First-principles data

| Compound | Space group | Functional | Computed minimum direct band gap with spin-orbit coupling [eV] |
|---|---|---|---|
| HfZr3O8 | I-42m | DFT-r2SCAN | 4.78 |